DFT results

DFT-r2SCAN predicts that Mg4AuIn2 [I4/mmm] has a permittivity at 633 nm (ε1) of -24 and a permittivity at 633 nm (ε2) of 18.
DFT-HSE06 predicts that trigonal rubidium hafnium oxide Rb4Hf5O12 [P-3m1] has a calculated least direct gap of 5.22 eV, a calculated band gap with spin-orbit coupling of 5.21 eV and a calculated least direct gap with spin-orbit coupling of 5.21 eV.
r2SCAN+rVV10 gives monoclinic Sr-Pd compound Sr2Pd [C2/m] a volume of 35.6 Å³ per atom.
r2SCAN+rVV10 predicts that triclinic C7H11NOS [P-1] has an electron effective mass of 3.60 electron masses.
DFT-r2SCAN gives La3Ir2CuIn3 [P-62m] an elastic constant (C11) of 126 GPa, an elastic constant (C12) of 56.5 GPa, an elastic constant (C13) of 79.8 GPa, an elastic constant (C33) of 129 GPa and an elastic constant (C44) of 43.6 GPa.
DFT-r2SCAN predicts that tetragonal Zr-V-Al compound ZrVAl [P4mm] has an electrons per atom (filled shells, Zr 4d) of 3.2, a band centre from the Fermi level (filled shells, Zr 4d) of -1.80 eV, an electrons per atom (filled shells, V 3d) of 4.0, a band centre from the Fermi level (filled shells, V 3d) of -1.35 eV, an electrons per atom (filled shells, Al 3p) of 2.3 and a band centre from the Fermi level (filled shells, Al 3p) of -2.72 eV.
DFT-HSE06 predicts that a Zr_{La} center in Ruddlesden-Popper SrLa2Al2O7 (remark: further charges may be stable) has a transition level above valence band (+1/0) of 4.35 eV and a transition level below conduction band (+1/0) of 0.02 eV.
HSE06+SOC gives the interface of In0.4375Al0.5625As0.0625P0.4375Sb0.5 with In0.125Ga0.875P0.625Sb0.375 grown on InP(001) an electron barrier from the first layer into the second of -0.294 eV, a hole barrier from the first layer into the second of -0.184 eV, a calculated first layer's gap of 1.459 eV and a calculated second layer's gap of 0.981 eV.
DFT-r2SCAN gives a Pd_{Pt} center (site 1 of 2) in D022 VPt3 [I4/mmm] (1 in 24) a substitution energy of 0.12 eV.
DFT-r2SCAN gives Y2MnNpO8 [C2/m] a hole mass (along b) of 2.0 m_e and a hole mass (along c) of 22 m_e.
SevenNet-0+D3(BJ) (machine-learned potential) gives monoclinic ordered Ga0.375Al0.625N [Pm] (Pm order with 58% unlike pairs) a volume of 10.8 Å³ per atom.
DFT-r2SCAN gives hexagonal Sc-Ni-In compound ScNiIn [P-62m] a density of 6.86 g/cm³, an energy above competing phases of 14 meV/atom, a cohesive energy of 4.21 eV/atom and a states at Fermi level of 0.84 per eV per atom.